Computed values

crystal & method & result \\
\hline
TiAl(110)/Bi2O2Se(103) junction & r²SCAN+rVV10 & shortest film–substrate distance 1.87 angstrom \\
InBi(102)/Nb2O5(100) junction & r²SCAN+rVV10 & shortest film–substrate distance 2.20 angstrom; interfacial dipole shift -0.63 eV \\
AlB2-type YSi2(10-10)/SrTiO3(100) junction, fit 4 & r²SCAN+rVV10 & shortest film–substrate distance 1.70 angstrom; interfacial dipole shift 0.530 eV \\
MnSb(10-10)/AlInP2(100) [zincblende (110)] junction & r²SCAN+rVV10 & shortest film–substrate distance 2.55 angstrom; interfacial dipole shift -0.07 eV \\
PrH2(111)/ScAl3N4(010) [wurtzite (11-20)] junction & r²SCAN+rVV10 & shortest film–substrate distance 1.70 angstrom; interfacial dipole shift 0.07 eV \\
Pm-3m ScPt3(100) on Fm-3m CaS(100) & r²SCAN+rVV10 & shortest film–substrate distance 2.58 angstrom; interfacial dipole shift 1.29 eV \\
TaSi2(0001)/PtS2(0001) junction & r²SCAN+rVV10 & shortest film–substrate distance 2.32 angstrom; interfacial dipole shift -1.19 eV \\
I4/mcm Mo5Ge3(100) on I-42m Zr3GeO8(001) & r²SCAN+rVV10 & shortest film–substrate distance 2.04 angstrom; interfacial dipole shift -0.27 eV \\
NiTe2(0001)/Si(111) junction & r²SCAN+rVV10 & shortest film–substrate distance 2.61 angstrom \\
LaMg2(100)/Cu2WS4(001) junction & r²SCAN+rVV10 & shortest film–substrate distance 2.48 angstrom \\
Cmcm NbB(001) on R3c ZnSnO3(11-20) & r²SCAN+rVV10 & shortest film–substrate distance 1.40 angstrom; interfacial dipole shift -2.15 eV \\
YMg(111)/GaS(0001) junction & r²SCAN+rVV10 & shortest film–substrate distance 2.40 angstrom; interfacial dipole shift -2.19 eV \\
hexagonal C(0001)/K2S(111) junction & r²SCAN+rVV10 & shortest film–substrate distance 3.15 angstrom; interfacial dipole shift 1.18 eV \\
CaPtO3(001)/BP(100) junction & r²SCAN+rVV10 & shortest film–substrate distance 1.30 angstrom \\
NiSb(10-10)/cubic C(100) junction & r²SCAN+rVV10 & shortest film–substrate distance 2.09 angstrom; interfacial dipole shift -0.857 eV \\
CuAu3(100)/TeO2(100) junction & r²SCAN+rVV10 & shortest film–substrate distance 1.92 angstrom; interfacial dipole shift 0.73 eV \\
Ca(110)/CoAl2O4(110) junction & r²SCAN+rVV10 & shortest film–substrate distance 2.24 angstrom; interfacial dipole shift -0.919 eV \\
P63/mmc PtSn(10-10) on P-6m2 InSe(0001) & r²SCAN+rVV10 & shortest film–substrate distance 3.04 angstrom; interfacial dipole shift 0.10 eV \\
FeSi(100)/In2O3(100) junction & r²SCAN+rVV10 & shortest film–substrate distance 1.68 angstrom \\
Pm-3m FeRh(110) on 4H SiC(10-10) & r²SCAN+rVV10 & shortest film–substrate distance 2.06 angstrom; interfacial dipole shift -0.145 eV \\
SiC2N4(111)/TlAgTe(100) junction & r²SCAN+rVV10 & shortest film–substrate distance 2.53 angstrom \\
Fddd TiSi2(111) on P4/nmm SnO(001) & r²SCAN+rVV10 & shortest film–substrate distance 2.88 angstrom; interfacial dipole shift 0.61 eV \\
TaAs(001)/NdTe(100) junction & r²SCAN+rVV10 & shortest film–substrate distance 2.80 angstrom \\
P63mc MoN(10-10) on F-43m ZnS(110) & r²SCAN+rVV10 & shortest film–substrate distance 1.95 angstrom; interfacial dipole shift 0.65 eV \\
I4/mcm TiSb2(112) on R-3 ZnPtF6(01-12) & r²SCAN+rVV10 & shortest film–substrate distance 1.89 angstrom; interfacial dipole shift -2.23 eV \\
MoSi2(001)/TaN(11-20) [P-62m] junction & r²SCAN+rVV10 & shortest film–substrate distance 1.75 angstrom \\
V6C5(0001)/ScAlO3(110) junction & r²SCAN+rVV10 & shortest film–substrate distance 1.95 angstrom; interfacial dipole shift 0.63 eV \\
HfH2(101)/SrSe(100) junction & r²SCAN+rVV10 & shortest film–substrate distance 2.47 angstrom; interfacial dipole shift 1.09 eV \\
P3221 SiO2(01-11) on F-43m GaSb(110) & r²SCAN+rVV10 & shortest film–substrate distance 1.86 angstrom \\
Fm-3m ErAs(100) on C2/m As2Te3(100) & r²SCAN+rVV10 & shortest film–substrate distance 3.05 angstrom; interfacial dipole shift -0.17 eV \\
Pt3Ge2(001)/ScTaO4(11-1) junction & r²SCAN+rVV10 & shortest film–substrate distance 1.81 angstrom; interfacial dipole shift 0.37 eV \\
GaAs(100)/Cu2ZnSnS4(100) junction & r²SCAN+rVV10 & shortest film–substrate distance 2.32 angstrom \\